Computed values

crystal	symmetry	case	theory	remark	result	experimental value
Rh3CaGe6	Cmcm, No. 63	-	DFT (r2SCAN)	-	interband ε2 (3 eV) 16; interband ε2 (5 eV) 11	-
Ag2SiO3	P2_12_12_1, No. 19	NSP calculation	DFT (r2SCAN)	-	density 6.01 g/cm³; cohesive energy 4.73 eV/atom	Ag2SiO3 (orthorhombic, P212121): density = 6070 kg/m³
ZnBa2F6	I4/mmm, No. 139	Er_Ba defect	hybrid DFT (HSE06)	4f levels left out	transition level above valence band (+1/-1) 5.44 eV; transition level below conduction band (+1/-1) 1.90 eV	-
Pnma LaInO3(110) on P-3m1 MgAl2C2(0001)	-	-	r2SCAN+rVV10	-	work of separation 1.57 J/m²; shortest distance across 1.81 Å; interface dipole 0.01 eV	-
cubic MoF6	-	-	r2SCAN+rVV10	-	electron effective mass 21.00 m_e	-
fergusonite YNbO4	C2/c	(11-1) surface, ending in O over Y	DFT (r2SCAN)	-	outer atoms move out from slab middle (O) 0.07 Å	-
NbTiP	Pnma, No. 62	-	DFT (r2SCAN)	-	elastic constant (C44) 139 GPa; elastic constant (C55) 93.2 GPa; elastic constant (C66) 150 GPa	-
CaSrCs2Sb2	P-4m2, No. 115	-	r2SCAN+rVV10	-	formation energy -1.01 eV/atom	-
P63/mmc Zr3Al3C5(0001) on Amm2 KNbO3(100)	-	-	r2SCAN+rVV10 with HSE06 band edges	this method failed a lab check: a barrier's change between two metals on one substrate	electron barrier 0.01 eV; hole barrier 3.28 eV	-
GaNbGe	Cmcm, No. 63	-	DFT (r2SCAN)	-	states at the Fermi level 0.24 per eV per atom	-
PdIrZrSc	F-43m, No. 216	-	DFT (r2SCAN)	-	volume 17.7 Å³/atom	-
TaNdNaKO5	P4/nmm, No. 129	V_Na defect, at the allowed chemical potentials that minimize its formation energy	r2SCAN with HSE06 band edges	-	formation energy with Fermi level in mid gap 0.63 eV	-
a-Ga-In-Si-O (cation ratio Ga:In:Si = 66:23:11)	-	-	DFT (r2SCAN)	a learned potential made the glass	static dielectric constant 11.119	-
Zr5Sc3Li2N9	Pm, No. 6	-	DFT (r2SCAN)	-	density 5.63 g/cm³; energy above competing phases 27 meV/atom; cohesive energy 6.42 eV/atom; states at Fermi level 0.17 per eV per atom	-
Sc4Te5Se	C2/m, No. 12	at T = 300 K	r2SCAN+rVV10	-	lattice thermal conductivity 2.7 W/(m K); isotopically pure lattice thermal conductivity 2.8 W/(m K); lattice thermal conductivity in 100 nm grains 1.9 W/(m K); lattice thermal diffusivity 1.9 mm²/s; isochoric heat capacity 1.40 MJ/(m³ K); heat capacity weighted anharmonic linewidth percent of frequency 1.7	-
RhLa4PTe2	P2/m, No. 10	-	r2SCAN+rVV10	-	colour CIELAB (L*) 66; colour CIELAB (a*) 0.00; colour CIELAB (b*) -1; colour CIELAB (C*) 1	-
Ga3IrNi2Ti3	P-62m, No. 189	-	DFT (r2SCAN)	-	mean Bader charge (Ti) 1.36 e; mean Bader charge (Ni) -1.08 e; mean Bader charge (Ir) -1.46 e; mean Bader charge (Ga) -0.16 e	-
Ga2Pt4NiSc	P4/mmm, No. 123	-	DFT (r2SCAN)	-	shear modulus 62.5 GPa; Young's modulus 170 GPa; Poisson ratio 0.36; density 14.5 g/cm³; hydrostatic bulk modulus 197 GPa; universal anisotropy index 0.49	-
V3BiBa2O11	P2_1/c, No. 14	-	DFT (r2SCAN)	-	shear modulus 23.9 GPa; Young's modulus 63.7 GPa; Poisson ratio 0.33; density 5.12 g/cm³; hydrostatic bulk modulus 60.9 GPa; universal anisotropy index 1.7	-
Ag5Se	Cmmm, No. 65	-	DFT (r2SCAN)	-	mean Bader basin volume (Ag) 17.4 Å³; mean Bader basin volume (Se) 21.6 Å³	-
HgPrRbTe3	Cmcm, No. 63	-	r2SCAN+rVV10	-	electron effective mass 0.27 m_e	-
MnP3O9	P-1, No. 2	-	r2SCAN+U	-	theoretical least direct gap 1.88 eV	-
Ni2UAs2	P4/nmm, No. 129	-	DFT (r2SCAN)	-	states at Fermi level with spin-orbit coupling 0.64 per eV per atom	-
SmSF	P4/nmm	(100) surface, ending in SmSF over SmSF	DFT (r2SCAN)	-	outer atoms move out from slab middle (Sm) -0.06 Å; outer atoms move out from slab middle (S) 0.05 Å; outer atoms move out from slab middle (F) 0.94 Å	-
NbCs3Po4	I-43m, No. 217	-	r2SCAN+rVV10	-	nearest neighbours (Nb–Po) 2.71 Å; nearest neighbours (Cs–Po) 3.76 Å	-
LaSnF7	P21/c	-	hybrid DFT (HSE06)	-	theoretical band gap 7.83 eV	-
InScS3	Cmc2_1, No. 36	Zr_Sc defect, at the allowed chemical potentials that minimize its formation energy	r2SCAN+rVV10 with HSE06 band edges	-	formation energy with Fermi level in mid gap 0.16 eV	-
Sc2SiI2	R-3m, No. 166	-	r2SCAN+D4	-	shear modulus 16 GPa; Young's modulus 41 GPa	-
Pt2Nb3TaSi4	Cm, No. 8	-	r2SCAN+rVV10	-	theoretical band gap 0.00 eV	-
V6PtGa	Amm2	-	DFT (r2SCAN)	-	magnetisation 0.006 T; spin polarisation at Fermi level 3 %	-
La3MgGa2	P4/mmm	-	DFT (r2SCAN)	-	electrons per atom (filled shells, La 5d) 2.3; band centre from the Fermi level (filled shells, La 5d) -1.61 eV; electrons per atom (filled shells, La 4f) 0.2; band centre from the Fermi level (filled shells, La 4f) -0.89 eV; electrons per atom (filled shells, Ga 4s) 1.2; band centre from the Fermi level (filled shells, Ga 4s) -5.93 eV	-
Fm-3m Li2Te(110) on I-42d AgGaSe2(101)	-	-	r2SCAN+rVV10 with HSE06 band edges	-	valence offset (film less substrate) -0.00709 eV; conduction offset (film less substrate) 1.52 eV	-